First-principles data

| Compound | Space group | Case | Theory | Remark | Result |
|---|---|---|---|---|---|
| amorphous Ge13S64Se23 | - | - | r²SCAN+rVV10 | a learned potential made the glass | density 2.832 g/cm³; Young's modulus 10.786 GPa; mean coordination 2.260; mean bond length 2.204 Å; formation energy -0.044 eV/atom |
| AlGeSc(100) surface | #129 | 7.7 Å thick film | HISS | - | work function 3.9 eV |